Simulation summary

Formula  Symmetry  Theory  Fermi-level density of states [per eV per atom]
Sr2MgCu3As4  #115  r2SCAN  0.14